Simulation summary

[HSE06 hybrid DFT] As_Si at the TaSi₂(101̄0)/Si(001) interface, 1.12×10¹⁴ per cm² (remark: an idealized interface; the same calculation in r2SCAN failed its lab check): electron barrier = 0.58 eV, hole barrier = 0.57 eV
[r2SCAN+U] tetragonal Sr₂NbVO₆ (I4/m): bulk modulus = 170 GPa
[HSE06+D3] tetragonal NaGaTe₂ (I4̄2d): magnetic moment = 0.00 μB/atom
[r2SCAN meta-GGA] KLiPO3F·H2O (P21/c): energy above hull = 36 meV/atom, cohesive energy = 4.44 eV/atom, density = 2.29 g/cm³
[r2SCAN+rVV10] La4GaAsSe2 (P2/m): mean Bader charge (La) = 1.56 e, mean Bader charge (Ga) = -1.67 e, mean Bader charge (As) = -1.75 e, mean Bader charge (Se) = -1.41 e
[r2SCAN meta-GGA] Ti4PdZn (P4/mmm): mean Bader charge (Pd) = -1.48 e, mean Bader charge (Zn) = -1.12 e
[r2SCAN+rVV10 shifted to the HSE06 gap] monoclinic CaCdI₄ (C2/m): onset of direct absorption at 1 per μm = 3.45 eV, theoretical onset above band gap = 0.13 eV, onset of direct absorption at 10 per μm = 4.07 eV, direct absorption at 589 nm = 0.00 per μm, efficiency of an ideal solar cell 0.5 μm thick by direct absorption = 1.6 %
[r2SCAN+rVV10 with HSE06 band edges] Ni₃S₂(213̄1)/Te₄O₉(0001) contact (remark: this method failed a lab check: a barrier's change between two metals on one substrate): electron barrier = 1.37 eV, hole barrier = 2.25 eV
[Boltzmann equation in the hybrid HSE06] triclinic Al₂Si₂O₇ (P1̄), temperature: 300: mean lattice thermal conductivity at 300 K by the Boltzmann equation in HSE06 = 24.93 W/(m K), lattice thermal conductivity in its worst direction at 300 K by the Boltzmann equation in HSE06 = 21.28 W/(m K), ratio of the best direction's lattice thermal conductivity to the worst's at 300 K by the Boltzmann equation in HSE06 = 1.28, mean width of the phonons, as a share of their frequency, at 300 K by the Boltzmann equation in HSE06 = 0.99 %, share of the lattice thermal conductivity that is tunnelling between modes at 300 K by the Boltzmann equation in HSE06 = 1.57 %
[HISS] tetragonal ScAg₂Si₂ (I4/mmm): volume = 17.4 Å³/atom
[r2SCAN with HSE06's shift] melt-quenched amorphous (ZnO)₀.₅₉₂(SnO₂)₀.₂₉₁(Ga₂O₃)₀.₁₁₇ (remark: a learned potential made the glass): refractive index at 633 nm = 2.032
[r2SCAN meta-GGA] monoclinic CoPdPt (C2/m): field gradient Vzz (Co) = 4.97 ×10²¹ V/m², field gradient's asymmetry (Co) = 0.32, quadrupole coupling size (Co) = 50.4 MHz, highest NQR line (Co) = 10.7 MHz, field gradient Vzz (Pd) = 2.73 ×10²¹ V/m²
[r2SCAN+rVV10] In7GaSe8 (R3m), sheet, 2 layers (remark: doubtful): surface electron affinity = 4.47 eV
[r2SCAN+rVV10 with HSE06 band edges] MoₓW₁₋ₓSe₂ (x = 0.25)/PtSe₂ van der Waals heterostructure (remark: this method failed a lab check: barrier for holes): hole barrier from the lower sheet into the upper = -0.472 eV
[r2SCAN+rVV10] cubic ZnMnCr₄Te₈ (F4̄3m), at 600 K: frequency below which heat is carried (50%) = 37 cm-1, frequency below which heat is carried (90%) = 74 cm-1
[TASK] cubic ZrAuIn (F4̄3m), on the lattice of TiAuIn: theoretical band gap = 0.79 eV